Formula; Symmetry; Functional; Isochoric heat capacity C_V at T = 50 K [J/(mol K)]; Isochoric heat capacity C_V at T = 100 K [J/(mol K)]; Isochoric heat capacity C_V at T = 200 K [J/(mol K)]; Isochoric heat capacity C_V at T = 298 K [J/(mol K)]; Isochoric heat capacity C_V at T = 600 K [J/(mol K)]; Isochoric heat capacity C_V at T = 1000 K [J/(mol K)]
CoPdTeO6; P-31c, trigonal; r2SCAN+U; 18.0; 57.6; 122.4; 162.0; 205.2; 216.9